Computed values

Within HSEsol, RbAu3Se2 in #194 is found to have a cell volume of 416.8 Å³ and a number of atoms in the cell of 12.
Within r2SCAN, V5Ge in #65 is found to have a cell volume (Z = 2) of 160.3 Å³.
MgC4O4 in #141 was studied in HSE06, where its cell volume (Z = 4) equals 410.0 Å³.
Within r2SCAN+rVV10, C9H14N4O in #2 is found to have a cell volume of 445.2 Å³ and a number of formula units Z of 2.
θ-Al2Cu was studied in PW91, where its cell volume equals 180.8 Å³ and its number of atoms in the cell equals 12.
MnFeCo3Pd3 in Pmmm was studied in LDA, where its cell volume (Z = 1) equals 95.49 Å³ and its volume per atom equals 11.94 Å³.
Within r2SCAN, LuPtC2 in Amm2 is found to have a cell volume (8 atoms) of 105.9 Å³.
ordered GaTe0.5S0.5 in #186 was studied in HSE06+D3, where its cell volume (8 atoms) equals 213.7 Å³.
Within r2SCAN, GeSb2Se2Te2 in #44 is found to have a cell volume (Z = 2) of 421.2 Å³.
SrPbZrRuO6 in #47 was studied in SevenNet-0 (machine-learned potential), where its cell volume (Z = 1) equals 137.7 Å³.
PtSiS in #29 was studied in PBEsol, where its cell volume (12 atoms) equals 191.9 Å³ and its volume per atom equals 15.99 Å³.
Within r2SCAN+rVV10, Hf2ZrN4 in Cmcm is found to have a cell volume (28 atoms) of 333.2 Å³.